{"compound": "cubic lanthanum ruthenium phosphide (LaRuP)", "space_group": "P213", "method": "r2SCAN meta-GGA", "energy above the hull (EAH) [meV/atom]": 109, "cohesive energy [eV/atom]": 5.64, "density of states at the Fermi level [per eV per atom]": 0.39, "unrenormalized Sommerfeld coefficient γ_0 [mJ/(mol K²)]": 2.73, "ρ [g/cm³]": 7.23}
{"compound": "cubic intermetallic ZnAl7", "space_group": "Fm-3m", "method": "r2SCAN meta-GGA", "energy above the hull (EAH) [meV/atom]": 20, "cohesive energy [eV/atom]": 3.31, "density of states at the Fermi level [per eV per atom]": 0.28, "unrenormalized Sommerfeld coefficient γ_0 [mJ/(mol K²)]": 5.36, "ρ [g/cm³]": 3.35}
{"compound": "Ta2NbRh9", "space_group": "P4/mmm", "method": "r2SCAN meta-GGA", "energy above the hull (EAH) [meV/atom]": 2, "cohesive energy [eV/atom]": 6.57, "density of states at the Fermi level [per eV per atom]": 0.48, "unrenormalized Sommerfeld coefficient γ_0 [mJ/(mol K²)]": 13.4, "ρ [g/cm³]": 13.24, "formation energy per atom including spin-orbit coupling [eV/atom]": -0.624}
{"compound": "hexagonal Ni2Sr2AsP", "space_group": "P-6m2", "method": "r2SCAN meta-GGA", "energy above the hull (EAH) [meV/atom]": 68, "cohesive energy [eV/atom]": 4.10, "density of states at the Fermi level [per eV per atom]": 0.69, "unrenormalized Sommerfeld coefficient γ_0 [mJ/(mol K²)]": 9.72, "ρ [g/cm³]": 5.33}
{"compound": "orthorhombic PtCuSbS2", "space_group": "Cmc21", "method": "r2SCAN meta-GGA", "energy above the hull (EAH) [meV/atom]": 0.0, "cohesive energy [eV/atom]": 4.06, "density of states at the Fermi level [per eV per atom]": 0.07, "unrenormalized Sommerfeld coefficient γ_0 [mJ/(mol K²)]": 0.80, "ρ [g/cm³]": 7.71, "formation energy per atom including spin-orbit coupling [eV/atom]": -0.451}
{"compound": "tetragonal intermetallic MgZn2In", "space_group": "P4/mmm", "method": "r2SCAN meta-GGA", "energy above the hull (EAH) [meV/atom]": 115, "cohesive energy [eV/atom]": 1.77, "density of states at the Fermi level [per eV per atom]": 0.30, "unrenormalized Sommerfeld coefficient γ_0 [mJ/(mol K²)]": 2.80, "ρ [g/cm³]": 6.11}
{"compound": "W2CoNiP4", "space_group": "P-3m1", "method": "r2SCAN meta-GGA", "energy above the hull (EAH) [meV/atom]": 0.0, "cohesive energy [eV/atom]": 5.37, "density of states at the Fermi level [per eV per atom]": 0.34, "unrenormalized Sommerfeld coefficient γ_0 [mJ/(mol K²)]": 6.32, "ρ [g/cm³]": 9.56, "formation energy per atom including spin-orbit coupling [eV/atom]": -0.490}
{"compound": "rhombohedral strontium scandium indium oxide (SrScIn4O8)", "space_group": "R3m", "method": "r2SCAN meta-GGA", "energy above the hull (EAH) [meV/atom]": 116, "cohesive energy [eV/atom]": 4.97, "density of states at the Fermi level [per eV per atom]": 0.13, "unrenormalized Sommerfeld coefficient γ_0 [mJ/(mol K²)]": 4.2, "ρ [g/cm³]": 5.88}
{"compound": "orthorhombic intermetallic MgNiAl3", "space_group": "Pnma", "method": "r2SCAN meta-GGA", "energy above the hull (EAH) [meV/atom]": 35, "cohesive energy [eV/atom]": 3.73, "density of states at the Fermi level [per eV per atom]": 0.28, "unrenormalized Sommerfeld coefficient γ_0 [mJ/(mol K²)]": 3.30, "ρ [g/cm³]": 3.36}
{"compound": "hexagonal ZnSr2GeSi2", "space_group": "P63/mmc", "method": "r2SCAN meta-GGA", "energy above the hull (EAH) [meV/atom]": 43, "cohesive energy [eV/atom]": 3.54, "density of states at the Fermi level [per eV per atom]": 0.33, "unrenormalized Sommerfeld coefficient γ_0 [mJ/(mol K²)]": 4.68, "ρ [g/cm³]": 4.30}
{"compound": "CoNi3", "space_group": "Pmmn", "method": "r2SCAN meta-GGA", "energy above the hull (EAH) [meV/atom]": 32, "cohesive energy [eV/atom]": 4.65, "density of states at the Fermi level [per eV per atom]": 1.05, "unrenormalized Sommerfeld coefficient γ_0 [mJ/(mol K²)]": 9.92, "ρ [g/cm³]": 9.23}
{"compound": "hexagonal intermetallic Mg2RhSn", "space_group": "P63/mmc", "method": "r2SCAN meta-GGA", "energy above the hull (EAH) [meV/atom]": 0.0, "cohesive energy [eV/atom]": 3.51, "density of states at the Fermi level [per eV per atom]": 0.33, "unrenormalized Sommerfeld coefficient γ_0 [mJ/(mol K²)]": 3.12, "ρ [g/cm³]": 5.85, "formation energy per atom including spin-orbit coupling [eV/atom]": -0.477}